DFT results

FeNiB2 (space group Pmn21) by MACE-MPA-0 (machine-learned potential) (remark: doubtful: it relaxed to a cell whose proportions differ from the given one's by over 8%) -> unit cell volume (8 atoms) 63.29 Å³
Mo-Fe-Pt compound MoFe2Pt3 (space group P4/mmm, #123) by MACE-MPA-0 (machine-learned potential) -> unit cell volume 87.14 Å³, number of atoms in the cell 6
Gd-Ni-Ga compound Gd3Ni6Ga2 (space group Im-3m, #229) by r²SCAN -> unit cell volume 700.9 Å³, number of formula units Z 4
cadmium tin oxide Cd2Sn3O8 (space group C2/m, #12) by GGA-PBEsol -> unit cell volume (Z = 2) 356.2 Å³
Ni4SnSb (space group P4mm) by GGA-PBEsol -> unit cell volume 83.96 Å³, number of atoms in the cell 6
indium aluminum arsenide In2Al3As5 (space group I-4m2, #119) by GGA-PBEsol -> unit cell volume 496.9 Å³, number of formula units Z 2, volume per atom 24.85 Å³
barium hafnium zirconium oxide Ba3HfZr2O9 (space group P-3m1, #164) by vdW-DF3-opt2 -> unit cell volume (15 atoms) 221.8 Å³
rocksalt SrO (space group Fm-3m, #225) by r²SCAN -> unit cell volume 137.4 Å³, number of atoms in the cell 8